First-principles data

O8RbS2Sc [P-3m1] by r²SCAN -> 2p orbital population per O atom (occupied states) 4.9, band center ε_2p − E_VBM of occupied O states -2.74 eV
Ca3Cs4F10 [I4/mmm] by r²SCAN -> effective mass of electrons 0.63 m0
2H-GaSb, carbon substitutional on antimony, at the chemical potential limit most favorable to the defect by r2SCAN+rVV10 with HSE06 band edges -> E_form (E_F at midgap) 1.90 eV
AgAuCd2 [Fm-3m] by r²SCAN (remark: metallic, and in good metals electrons carry most of the heat) -> Pugh ratio (K/G) 5.55, P-wave velocity V_P 3.23 km s⁻¹, transverse elastic wave velocity v_t 1.23 km s⁻¹, Debye velocity 1.40 km s⁻¹, Debye temp. 157 K, minimum lattice thermal conductivity 0.45 W m-1 K-1
NiRuSc2 [P4/mmm], under 10 GPa pressure by GGA-PBEsol -> lowest zone-center optical phonon frequency (negative if imaginary) 158.2 cm-1
B2GeNbTa4 [I4/mcm] by r²SCAN (remark: metallic, and in good metals electrons carry most of the heat) -> Pugh ratio (K/G) 1.48, P-wave velocity V_P 5.91 km s⁻¹, transverse elastic wave velocity v_t 3.52 km s⁻¹, Debye velocity 3.90 km s⁻¹, Debye temp. 479 K, minimum lattice thermal conductivity 1.2 W m-1 K-1
Pd4Se(100) on a Si(110) substrate, lattice match 2 by r2SCAN+rVV10 (remark: this method failed a lab check: work of separation) -> work of separation per unit area 4.10 J/m²
InSn2Sr2 [P4/mnc] by r²SCAN -> density of electronic states at ε_F 0.25 per eV per atom
hafnon (HfO4Si), phosphorus substitutional on silicon neighboring hydrogen at an interstitial site by PBE0 -> pair binding energy (positive = bound) for P_Si^{+} + H_i^{+} → (P_Si-H_i)^{2+} -0.37 eV, pair binding energy (positive = bound) for P_Si^{+} + H_i^{-} → (P_Si-H_i)^{0} 0.65 eV, pair binding energy (positive = bound) for P_Si^{-} + H_i^{-} → (P_Si-H_i)^{2-} 0.11 eV
GdGePt [Pnma] by r²SCAN -> net magnetization 0.00 μ_B/atom
CoLaY [Immm], [100] axis strained uniaxially by +1.6% by HSE -> lowest zone-center optical phonon frequency (negative if imaginary) 49.48 cm-1
Gd2O7Sn2 [C2/m] by r²SCAN (remark: doubtful: it includes the strain energy of another functional's geometry) -> enthalpy of formation -2.64 eV/atom